Task: estimate the r2SCAN result for monoclinic LiSi2P3 [Cc, no. 9].
Answer: net moment per formula unit 0.00 μB

Task: estimate the r2SCAN result for orthorhombic Cd2MnO4 [Fmmm, no. 69].
Answer: net moment per formula unit 0.00 μB